Calculated properties

pyrite-type PtAs2 / r2SCAN / highest polar longitudinal frequency: 253 cm-1
Au2SbS2 (C2/m) / r²SCAN and r²SCAN+rVV10 / highest polar longitudinal frequency: 357 cm-1
orthorhombic RbSF5 (Pnma, #62) / r2SCAN / highest polar longitudinal frequency: 785 cm-1
monoclinic Mn5O8 (C2/m, #12) / r²SCAN+U and HSE06 / highest polar longitudinal frequency: 731 cm-1
cubic BN / r2SCAN / highest polar longitudinal frequency: 1302 cm-1 [experiment: zone-centre LO phonon = 1304 cm⁻¹ (cubic, polycrystal, 300 K, Raman)]
monoclinic RbBe2P3O10 (C2/c, #15) / r2SCAN / highest polar longitudinal frequency: 1307 cm-1
hexagonal CsNiI3 (P6_3/mmc, #194) / r²SCAN+U+rVV10 and HSE06 / highest polar longitudinal frequency: 169 cm-1
monoclinic Ag2F3 (C2/c, #15) / r²SCAN and HSE06 / highest polar longitudinal frequency: 498 cm-1